With GFN1-xTB (tight binding), we obtain for SnGeSi (P-3m1) a unit cell volume (6 atoms) of 156.0 Å³ and a volume per atom of 26.00 Å³.

With HISS+SOC, we obtain for Li5Ni (P-62m) a unit cell volume (6 atoms) of 95.18 Å³ and a volume per atom of 15.86 Å³.

Calculations on intermetallic ScPd3Ga2 (P-3m1) with r²SCAN yield a conventional cell volume of 186.0 Å³, a number of atoms in the cell of 12 and a volume per atom of 15.50 Å³.

With r²SCAN, we obtain for Hf2PdSb3 (P-4m2) a unit cell volume (6 atoms) of 132.7 Å³.

With SCAN, we obtain for hexagonal close-packed Os a conventional cell volume of 27.36 Å³, a number of atoms in the cell of 2 and a volume per atom of 13.68 Å³.

Calculations on Li2CaAg2As2 (lithium calcium silver arsenide) (R-3m) with GGA-PBEsol yield a volume of the unit cell (hexagonal axes, 21 atoms) of 380.5 Å³.

Calculations on intermetallic Ti2WMoCo8 (P3m1) with SevenNet-l3i5 (machine-learned potential) yield a unit cell volume of 145.6 Å³, a number of atoms in the cell of 12 and a volume per atom of 12.13 Å³.

Calculations on Zn16PbSn7Si8P32 (I-4) with r²SCANh yield a cell volume (128 atoms) of 2652 Å³.

With r²SCAN, we obtain for CsAsO3 (Cmc21) a conventional cell volume of 436.6 Å³ and a number of atoms in the cell of 20.

Calculations on WO(P2O7) (Pnma) with r²SCAN yield a unit cell volume (44 atoms) of 621.3 Å³.

With PET-OMat-S (machine-learned potential), we obtain for VGaO3 (Cmcm) (remark: not the ground state) a volume of the unit cell (20 atoms) of 212.0 Å³ and a volume per atom of 10.60 Å³.

Calculations on PdNiGe (P4/nmm) with MS-PBEl yield a unit cell volume (Z = 2) of 79.99 Å³.